Calculated properties

CmSeCl (space group Pnma) was studied in HSE06, where its calculated minimum direct band gap equals 2.21 eV and its calculated band gap including spin-orbit coupling equals 2.09 eV.

Sb2Se2Te (space group R-3m) (+3% shear deformation between [11-20] and [0001]) was studied in LDA, where its wavenumber of the lowest-lying optical phonon at the Brillouin zone centre (negative if imaginary) equals 56.21 1/cm.

Within r2SCAN, Sc6Rh2Zn (space group Immm) is found to have a CIELAB lightness L* of 79, a redness (a*) of 1, a color parameter b* of 5 and a CIELAB chroma C* of 5.

Mobile holes (h⁺) in Ag3HfF7 (space group Cm) was studied in r²SCAN + SOC (remark: The holes are so heavy that they may hop rather than move in bands, which the calculation assumes), where its S (300 K, doping 1e+18 cm⁻³) equals 803 uV/K, its S (300 K, doping 1e+19 cm⁻³) equals 605 uV/K, its S (300 K, doping 1e+20 cm⁻³) equals 406 uV/K and its S (300 K, doping 1e+21 cm⁻³) equals 208 uV/K.

A S-on-Cl substitution (SCl) in C8H20Cl4N2Pb (space group P21/c) (4e site (0.04, 0.69, 0.22), in equilibrium with the decomposition products of the host) was studied in r²SCAN+rVV10 with HSE06 band edges (remark: further charges may be stable; By its imaginary polar vibration the perfect crystal would distort at 0 K, and these numbers are for the undistorted form), where its charge-state +1 formation energy (EF at the VB maximum) equals 0.87 eV, its charge-state 0 formation energy (EF at the VB maximum) equals 0.70 eV and its charge-state -1 formation energy (EF at the VB maximum) equals 2.41 eV.

Within PET-OMat-S (machine-learned potential), MnZnSi (space group I4/mmm) (remark: doubtful: the cell is unstable against strain in DFT) is found to have an elastic tensor component C11 of 169.7 GPa, an elastic tensor component C12 of 136.5 GPa, an elastic tensor component C13 of 58.80 GPa, an elastic tensor component C33 of 149.5 GPa and an elastic tensor component C44 of -98.62 GPa.

Within r²SCAN+rVV10, RbCu2(CN)3·H2O (space group P21/c) is found to have an average Bader volume per Rb atom of 27.4 Å³, an average Bader volume per Cu atom of 14.3 Å³, an average Bader volume per C atom of 12.5 Å³, an average Bader volume per O atom of 20.0 Å³, an average Bader volume per N atom of 18.3 Å³ and an average Bader volume per H atom of 2.3 Å³.

Within r2SCAN, Sc3ZrRu (space group C2/m) (remark: metallic, and in good metals electrons carry most of the heat) is found to have a bulk-to-shear modulus ratio of 1.92, a longitudinal speed of sound of 5.13 km/s, a vt of 2.84 km/s, an average speed of sound of 3.17 km/s, a ΘD of 339 K and a lower limit of lattice thermal conductivity of 0.78 W m-1 K-1.

SrSnS3 (space group Pnma) was studied in r²SCAN shifted to the HSE06 gap, where its na(589 nm) equals 3.22, its refractive index nb at 589 nm equals 3.00 and its refractive index along the c axis at 589 nm equals 2.77.

NaLaTe2 (space group R-3m) was studied in PET-OMat-S+D3(BJ) (machine-learned potential), where its enthalpy of formation equals -1.4 eV per atom.

SrAs (space group P-62m) was studied in r²SCAN+rVV10, where its bulk modulus equals 45 GPa.

HfSbS (space group C2/m) was studied in r2SCAN, where its enthalpy of formation equals -1.1 eV per atom.